First-principles data

When AuSn4Te5 in I4/mmm is calculated with r2SCAN+rVV10, the ε″ (interband, 0.5 eV) is 25, the ε″ (interband, 0.75 eV) is 21, the ε″ (interband, 1 eV) is 33, the ε″ (interband, 1.25 eV) is 62, the ε″ (interband, 1.5 eV) is 63 and the ε″ (interband, 2 eV) is 38. When orthorhombic Mg3Ag in Pmmn, orthorhombic is calculated with r²SCAN, the ε″ (interband, 3 eV) is 4.9 and the ε″ (interband, 5 eV) is 0.98.